Computed values

ZrFeRh4Zn2 [P4/mmm]
functional: DFT (r2SCAN)
volume per atom: 14.3 Å^3/atom

Y3FeTe [P21/m]
functional: r2SCAN+rVV10
log-log slope of magnetic moment versus volume: 0.73
bulk modulus under hydrostatic loading: 59.2 GPa

tetragonal Cu$_{2}$S, substitutional Cl on the S site (ClS), growth conditions giving the lowest defect formation energy
functional: r2SCAN with HSE06 band edges
formation energy ΔE$_{f}$ with the Fermi level at the center of the bandgap: 1.14 eV

ScSiSe$_{3}$ [R$\bar{3}$]
functional: r2SCAN+rVV10
per cent change in a-axis length for a unit-cell volume change of 1 per cent: 0.14
relative change in cell parameter c (%) for a relative volume change of 1%: 0.73

W$_{2}$Ba$_{3}$O$_{9}$ [R$\bar{3}$m], mobile holes (h⁺)
functional: r2SCAN + SOC
Seebeck coefficient at 600 K and a carrier concentration of 1e+18 cm⁻³: 840 μV K⁻¹
Seebeck coefficient at 600 K and a carrier concentration of 1e+19 cm⁻³: 642 μV K⁻¹
Seebeck coefficient at 600 K and a carrier concentration of 1e+20 cm⁻³: 444 μV K⁻¹
Seebeck coefficient at 600 K and a carrier concentration of 1e+21 cm⁻³: 246 μV K⁻¹

YSrF$_{5}$ [P4/mmm]
functional: DFT (r2SCAN)
E(VB) − E(VB−1): 0.19 eV

ordered Sr$_{0.8}$Ca$_{0.2}$O [I4/m]
functional: DFT (r2SCAN)
remark: the crystal is unstable
energy release (−ΔE) for reaction with water ice: 0.83 eV per molecule

RuMo$_{2}$Ti [F$\bar{4}$3m], 9 GPa
functional: MS2
remark: doubtful
N(E) within ~0.2 eV of E$_{F}$: 0.484 states/eV per atom